Computed values

According to HSE06 hybrid DFT, Br5 Cs2 Li1 Sr1 in Cmc2_1, #36 has a calculated direct gap E_g^dir of 5.50 eV, a calculated E_gap with SO coupling of 5.35 eV and a calculated SOC-corrected minimum direct gap of 5.35 eV. According to HSE06 hybrid DFT, LiCr(PO4)F in P-1 has a calculated direct gap E_g^dir of 4.25 eV. At the r2SCAN+rVV10 level, Au2 Se1 in Pn-3m, #224 shows a calculated direct gap E_g^dir of 2.16 eV and a calculated E_gap with SO coupling of 1.88 eV. According to HSE06 hybrid DFT, Cr1 Cs2 F6 in Fm-3m, #225 has a calculated direct gap E_g^dir of 3.33 eV. At the r2SCAN meta-GGA level, Ag2 F9 Mg1 Rb3 in P-3m1, #164 shows a calculated direct gap E_g^dir of 0.26 eV. At the HSE06 hybrid DFT level, As2 F12 Mn1 in I-42d, #122 shows a calculated direct gap E_g^dir of 5.94 eV. According to HSE06 hybrid DFT, O1 S2 Sr3 in C2/c, #15 has a calculated direct gap E_g^dir of 3.68 eV and a calculated E_gap with SO coupling of 3.62 eV. At the HSE06 hybrid DFT level, VW3Se8 in P-6m2 shows a calculated direct gap E_g^dir of 0.41 eV. According to HSE06 hybrid DFT, Cu2 O3 Si1 in Cmc2_1, #36 has a calculated direct gap E_g^dir of 3.06 eV, a crystallographic density D_x of 4.44 g cm⁻³ and a formation energy with respect to competing phases of 121 meV/atom. At the HSE06 hybrid DFT level, Se3 Sm1 Yb1 in Cmcm, #63 (remark: 4f levels left out) shows a calculated direct gap E_g^dir of 1.12 eV. According to HSE06 hybrid DFT, O2 Po1 in Fm-3m, #225 has a calculated direct gap E_g^dir of 4.19 eV. According to HSE06 hybrid DFT, O4 W1 Zn1 in P2_1/c, #14 has a calculated direct gap E_g^dir of 2.03 eV, a calculated E_gap with SO coupling of 2.03 eV and a calculated SOC-corrected minimum direct gap of 2.03 eV.